Within r²SCAN, Ta4GdO12 (Pm, no. 6) is found to have a VB effective density of states at 300 K of 1.9e+20 cm^-3, an energy offset ΔE to the next same-spin valence band of 0.00 eV and an absolute VBM↑–VBM↓ separation of 0.07 eV.